Computed values

Ce2Ni3ZnSi4 (P-4m2) by DFT (r2SCAN) => volume of the conventional unit cell 158.9 Å³, number of formula units Z 1
Ag3HfF7 (R3m) by DFT-PBEsol => cell volume V (hexagonal axes, Z = 3) 455.7 Å³
YTaF8 (P21) by HSE06+D3 => conventional cell volume (20 atoms) 342.4 Å³
Co (Fm-3m) by EAM (force field) => unit cell volume 45.28 Å³, number of atoms in the cell 4
ScZr2Au (P4mm) by DFT (r2SCAN) => cell volume V (Z = 1) 86.72 Å³
K2LiCrF6 (P4/mmm) by r2SCAN+U => volume of the conventional unit cell 128.1 Å³, number of formula units Z 1, volume per atom 12.81 Å³
PdNiGe2 (P21/m) by DFT-PBE => conventional cell volume (8 atoms) 121.6 Å³
YAgMo2O8 (I-4m2) by DFT (r2SCAN) => unit cell volume 353.3 Å³, number of formula units Z 2
Ir2CoGa (P4/mmm) by optB86b-vdW (remark: not the ground state) => unit cell volume 52.91 Å³, number of atoms in the cell 4, volume per atom 13.23 Å³
Pt5SbSi (P4/mmm) by DFT (LDA) => unit cell volume (Z = 1) 110.1 Å³, volume per atom 15.72 Å³
LiY2Cu2 (P4/mbm) by hybrid DFT (HSE06) => unit cell volume (Z = 2) 218.5 Å³
C6H22Br4N2Sn (P-1) by r2SCAN+D3(BJ) => unit cell volume 397.6 Å³, number of atoms in the cell 35
LiSi2BP4 (I-4) by hybrid DFT (HSE06) => unit cell volume 262.1 Å³, number of atoms in the cell 16, volume per atom 16.38 Å³
OsAu2Be3 (P4/mmm) by DFT (r2SCAN) => unit cell volume 72.72 Å³, number of atoms in the cell 6, volume per atom 12.12 Å³
cubic HfO2 by PET-MAD-S 1.6 (machine-learned potential) => unit-cell volume 129.1 Å³, number of formula units Z 4, volume per atom 10.75 Å³
BaSr3AsSe2I (Pm) by DFT (r2SCAN) => conventional cell volume 276.4 Å³, number of formula units Z 1, volume per atom 34.55 Å³
Li4Ni9Si3 (R32) by DFT (r2SCAN) => volume of the conventional unit cell (hexagonal axes, Z = 3) 512.6 Å³
ordered Ga0.6Al0.4As (I-4m2) by SevenNet-l3i5 (machine-learned potential) => unit-cell volume 475.5 Å³, number of atoms in the cell 20
La2SiP (Cmcm) by r2SCAN+rVV10 => conventional cell volume (16 atoms) 433.4 Å³
ordered AgW1.5Mo1.5O8 (C2) by SevenNet-l3i5 (machine-learned potential) => volume of the conventional unit cell 608.0 Å³, number of atoms in the cell 48
In4GaAlAs6 (P3m1) by PET-OMAD-S+D3(BJ) (machine-learned potential) => volume of the conventional unit cell (Z = 1) 307.0 Å³
BaAgZn2 (R-3m) by r2SCAN+SOC => conventional cell volume (hexagonal axes) 307.6 Å³, number of atoms in the cell 12
AuGeP (R3m) by BEEF-vdW => conventional cell volume (hexagonal axes) 205.4 Å³, number of atoms in the cell 9
Ti3N (R-3c) by PET-MAD-S 1.6 (machine-learned potential) => unit cell volume (hexagonal axes) 330.7 Å³, number of formula units Z 6
GeSb2Se6 (P1) by r2SCAN+rVV10 => cell volume V (18 atoms) 521.8 Å³
Zn2ZrO4 (C2/m) by DFT-PBEsol => unit-cell volume (14 atoms) 180.1 Å³
Ca3Cd2As4 (C2/m) by DFT-PBEsol => cell volume V (18 atoms) 418.6 Å³, volume per atom 23.26 Å³
OsRh36Sn23 (R3) by DFT (r2SCAN) => cell volume V (hexagonal axes) 3193 Å³, number of atoms in the cell 180
ordered Al0.75Ga0.25H3 (R-3m) by AM05 => unit cell volume (hexagonal axes, 48 atoms) 581.2 Å³
KNaZnP2O7 (P21/c) by DFT (r2SCAN) => unit-cell volume 676.3 Å³, number of formula units Z 4
Hf2TiNi4Ge4 (Immm) by HISS => unit cell volume 312.2 Å³, number of atoms in the cell 22
YIn2Cu3O6 (C2/m) by DFT-PBEsol => cell volume V 340.3 Å³, number of atoms in the cell 24